Computed values

Within a learned potential, on a structure that the potential relaxed and DFT didn't, Y2Tc3Si (space group R-3m) is found to have a V_MLIP (MLIP-relaxed geometry, not DFT-relaxed) of 17.69 Å³/atom, a MLFF formation energy E_form of the MLFF-optimised structure without DFT re-optimisation of -0.367 eV atom⁻¹ and an energy relative to competing phases from a machine-learning potential, on a geometry optimized with the potential but not with DFT of 37 meV/atom.

Within a learned potential, on a structure that the potential relaxed and DFT didn't, LiGa₂Ge₂ (space group I4̄2d) is found to have a V_MLIP (MLIP-relaxed geometry, not DFT-relaxed) of 19.80 Å³/atom, a MLFF formation energy E_form of the MLFF-optimised structure without DFT re-optimisation of -0.117 eV atom⁻¹ and an energy relative to competing phases from a machine-learning potential, on a geometry optimized with the potential but not with DFT of 67 meV/atom.

Within a learned potential, on a structure that the potential relaxed and DFT didn't, K₂PtGeTe₄ (space group I4/mcm) is found to have a V_MLIP (MLIP-relaxed geometry, not DFT-relaxed) of 31.08 Å³/atom, a MLFF formation energy E_form of the MLFF-optimised structure without DFT re-optimisation of -0.631 eV atom⁻¹ and an energy relative to competing phases from a machine-learning potential, on a geometry optimized with the potential but not with DFT of 78 meV/atom.

Sr₂TaF₉ (space group P6̄2m) was studied in a learned potential, on a structure that the potential relaxed and DFT didn't, where its V_MLIP (MLIP-relaxed geometry, not DFT-relaxed) equals 12.28 Å³/atom, its MLFF formation energy E_form of the MLFF-optimised structure without DFT re-optimisation equals -3.809 eV atom⁻¹ and its energy relative to competing phases from a machine-learning potential, on a geometry optimized with the potential but not with DFT equals 68 meV/atom.

K₄ZnSeS₂ (space group Cc) was studied in a learned potential, on a structure that the potential relaxed and DFT didn't, where its V_MLIP (MLIP-relaxed geometry, not DFT-relaxed) equals 30.78 Å³/atom, its MLFF formation energy E_form of the MLFF-optimised structure without DFT re-optimisation equals -1.201 eV atom⁻¹ and its energy relative to competing phases from a machine-learning potential, on a geometry optimized with the potential but not with DFT equals 73 meV/atom.

Within a learned potential, on a structure that the potential relaxed and DFT didn't, Nb₂GaB₂ (space group P4/mbm) is found to have a V_MLIP (MLIP-relaxed geometry, not DFT-relaxed) of 11.81 Å³/atom, a MLFF formation energy E_form of the MLFF-optimised structure without DFT re-optimisation of -0.456 eV atom⁻¹ and an energy relative to competing phases from a machine-learning potential, on a geometry optimized with the potential but not with DFT of 265 meV/atom.